DFT results

| Crystal | Symmetry | Method | Result |
|---|---|---|---|
| Hf$_5$ZrCo$_6$ | Immm | r²SCAN | states at the Fermi level per eV per atom of its element (Hf 5d) 0.48; states at the Fermi level per eV per atom of its element (Zr 4d) 0.60; states at the Fermi level per eV per atom of its element (Co 3d) 0.15 |
| CrPSe3S | C2/m | r2SCAN+rVV10 | field gradient Vzz (Cr) -2.78 ×10²¹ V/m²; field gradient's asymmetry (Cr) 0.20; quadrupole coupling size (Cr) 10.1 MHz; highest NQR line (Cr) 5.07 MHz; field gradient Vzz (P) 2.25 ×10²¹ V/m²; field gradient's asymmetry (P) 0.87 |